DFT results

At the r²SCAN0 level, orthorhombic AuLuBaTe3 in Cmcm, orthorhombic shows a unit cell volume (Z = 4) of 756.8 Å³ and a volume per atom of 31.53 Å³. According to PBEsol, tetragonal AlMgYLa in P4mm, tetragonal has a unit cell volume (Z = 1) of 105.3 Å³. According to AM05, cubic TiZnF6 in Fm-3m, cubic has a unit cell volume of 472.5 Å³ and a number of formula units Z of 4. According to optB86b-vdW, monoclinic AgCNS (remark: doubtful: it relaxed to a cell whose proportions differ from the given one's by over 8%) has a unit cell volume (32 atoms) of 552.6 Å³. At the PET-OMat-S (machine-learned potential) level, trigonal Pb3MgSe2Te2 in P3m1, trigonal shows a unit cell volume of 634.6 Å³ and a number of atoms in the cell of 16. At the PBEsol level, Mn2FeGa7N10 in P-4m2 shows a unit cell volume of 215.8 Å³ and a number of atoms in the cell of 20. At the r2SCAN level, rhombohedral Pb2STe in R-3m, rhombohedral shows a unit cell volume (hexagonal axes) of 366.3 Å³ and a number of formula units Z of 3. According to r2SCAN, orthorhombic Ni3Na2Se4 in Fmmm, orthorhombic has a unit cell volume of 732.3 Å³ and a number of atoms in the cell of 36. According to r²SCAN+rVV10, hexagonal OsMn3Nb2 in P63/mmc, hexagonal has a unit cell volume of 173.5 Å³ and a number of atoms in the cell of 12. At the vdW-DF-cx level, InGaBiCl in P63mc shows a unit cell volume (8 atoms) of 259.0 Å³. According to PET-OMAD-S (machine-learned potential), trigonal ZnCd3S4 in P3m1, trigonal has a unit cell volume of 186.7 Å³ and a number of formula units Z of 1. At the r2SCAN level, orthorhombic CdSrNa2As2 in Pmc21, orthorhombic shows a unit cell volume of 300.4 Å³ and a number of formula units Z of 2.